Calculated properties

Crystal  Space group  Case  Method  Remark  Result
Cu<sub>2</sub>AlBSe<sub>4</sub>  I-4  aluminum vacancy defect  hybrid DFT (HSE06)  further charges may be stable  (-/2-) charge transition level above the VBM 0.94 eV; (-/2-) charge transition level below the CBM 1.70 eV; (2-/3-) charge transition level above the VBM 1.46 eV; (2-/3-) charge transition level below the CBM 1.17 eV
cadmoselite (CdSe)  -  silver substituting for cadmium  hybrid DFT (HSE06)  further charges may be stable  (0/-) charge transition level above the VBM 0.42 eV; (0/-) charge transition level below the CBM 1.16 eV